Computed values

r2SCAN with HSE06 band edges gives Nb at the Ti position (Nb<sub>Ti</sub>) in zinc fluorotitanate (ZnTiF<sub>6</sub>) (R-3, No. 148) (remark: further charges may be stable) an emission width at 300 K (hole capture at charge 0) of 0.72 eV. r2SCAN with HSE06 band edges predicts that N at the O position (N<sub>O</sub>) in Na<sub>2</sub>Ba<sub>2</sub>UO<sub>2</sub>S<sub>4</sub> (P-1, No. 2) (remark: further charges may be stable) has an emission width at 300 K (electron capture at charge 0) of 0.40 eV. r2SCAN with HSE06 band edges gives an Y interstitial (Y<sub>i</sub>) in yttrium oxide fluoride (YOF) (P2<sub>1</sub>/c, No. 14) (remark: further charges may be stable) an emission width at 300 K (hole capture at charge +2) of 0.64 eV. r2SCAN+rVV10 with HSE06 band edges gives a Se-on-Cd antisite defect (Se<sub>Cd</sub>) in ordered Cd<sub>0.25</sub>Zn<sub>0.75</sub>Se (Amm2, No. 38) (remark: further charges may be stable) an emission width at 300 K (electron capture at charge +1) of 0.41 eV. r2SCAN with HSE06 band edges gives N at the S position (N<sub>S</sub>) in lithium orthothioborate (Li<sub>3</sub>BS<sub>3</sub>) (Pnma, No. 62) (site 8d at 0.08 0.59 0.24) an emission width at 300 K (electron capture at charge 0) of 0.71 eV. r2SCAN with HSE06 band edges predicts that Mg on Ga's site in Ga2Si2O7 (P21/c) has an emission width at 300 K (electron capture at charge 0) of 0.84 eV. r2SCAN with HSE06 band edges predicts that Na on Al's site in wurtzite AlN (P63mc) (remark: further charges may be stable) has an emission width at 300 K (electron capture at charge -1) of 0.59 eV. r2SCAN with HSE06 band edges gives a S vacancy (V<sub>S</sub>) in silver bismuth sulphide (AgBiS<sub>2</sub>) (R-3m, No. 166) (remark: further charges may be stable) an emission width at 300 K (hole capture at charge +1) of 0.30 eV. r2SCAN with HSE06 band edges gives O vacancy in Cu2WO4 (P-1) (site 2i at 0.49 0.45 0.66) (remark: further charges may be stable) an emission width at 300 K (electron capture at charge +1) of 0.40 eV. r2SCAN with HSE06 band edges gives Al on Hf's site in HfZrO4 (P-1) an emission width at 300 K (electron capture at charge 0) of 0.68 eV. r2SCAN+rVV10 with HSE06 band edges gives a Sr vacancy (V<sub>Sr</sub>) in SrThBr<sub>6</sub> (Pmma, No. 51) an emission width at 300 K (electron capture at charge -1) of 0.56 eV. r2SCAN+rVV10 with HSE06 band edges predicts that Mo at the Sb position (Mo<sub>Sb</sub>) in CsSbH<sub>2</sub>Cl<sub>8</sub> (P-1, No. 2) has an emission width at 300 K (electron capture at charge +1) of 0.41 eV. r2SCAN+rVV10 with HSE06 band edges gives a Si interstitial (Si<sub>i</sub>) in Ge<sub>2</sub>SiS<sub>4</sub> (P2<sub>1</sub>/c, No. 14) (remark: further charges may be stable) an emission width at 300 K (hole capture at charge -2) of 0.34 eV. r2SCAN with HSE06 band edges predicts that O vacancy in Lu(SeO3)F (P21/m) (site 2e at 0.08 0.25 0.47) (remark: further charges may be stable) has an emission width at 300 K (electron capture at charge +1) of 0.70 eV. HSE gives an O vacancy (V<sub>O</sub>) in orthorhombic lanthanum orthotantalate (site 4a at 0 0.09 0.58) (remark: further charges may be stable; The perfect crystal gains by a distortion that a defect or a carrier set off in the larger supercell, so it is probably unstable at 0 K, and these numbers are for the undistorted form) an emission width at 300 K (hole capture at charge +1) of 0.69 eV. r2SCAN with HSE06 band edges predicts that a Dy vacancy (V<sub>Dy</sub>) in scheelite-type dysprosium orthoniobate (remark: further charges may be stable) has an emission width at 300 K (electron capture at charge -2) of 0.79 eV.